crystal	space group	functional	result
cubic TiH2	-	r²SCAN	Ti–H nearest-neighbor distance 1.91 Å
YAgCl4	P2/m	r²SCAN+rVV10	Y–Cl nearest-neighbor distance 2.61 Å; Ag–Cl nearest-neighbor distance 2.70 Å
Ti3VIr6	P2_1/m	r²SCAN	V–Ir nearest-neighbor distance 2.55 Å; Ti–Ir nearest-neighbor distance 2.56 Å
Sr2MgZn7	P-4m2	r²SCAN	shortest Zn–Zn bond length 2.56 Å; Mg–Zn nearest-neighbor distance 2.71 Å; Sr–Zn nearest-neighbor distance 3.32 Å
MgTi2O5	Cmc2_1	r²SCAN	Ti–O nearest-neighbor distance 1.86 Å; Mg–O nearest-neighbor distance 1.96 Å
CsBa2LaBr8	Pmmm	r²SCAN+rVV10	La–Br nearest-neighbor distance 3.02 Å; Ba–Br nearest-neighbor distance 3.19 Å; Cs–Br nearest-neighbor distance 3.43 Å
Ba8Au2S	C2/m	r²SCAN	Ba–S nearest-neighbor distance 3.11 Å; Ba–Au nearest-neighbor distance 3.26 Å
BaSrS2	P63/mmc	r²SCAN+rVV10	Sr–S nearest-neighbor distance 3.02 Å; Ba–S nearest-neighbor distance 3.17 Å
ScHf3	Imm2	r²SCAN	Sc–Hf nearest-neighbor distance 3.12 Å; shortest Hf–Hf bond length 3.13 Å
Sr2AlSi	P21/m	r²SCAN	Al–Si nearest-neighbor distance 2.58 Å; Sr–Si nearest-neighbor distance 3.32 Å
MgPt(BO3)2	R-3	r²SCAN	B–O nearest-neighbor distance 1.37 Å; Pt–O nearest-neighbor distance 2.02 Å; Mg–O nearest-neighbor distance 2.10 Å
Rb2KHg3F12	C2/m	r²SCAN	Hg–F nearest-neighbor distance 2.02 Å; K–F nearest-neighbor distance 2.62 Å; Rb–F nearest-neighbor distance 2.89 Å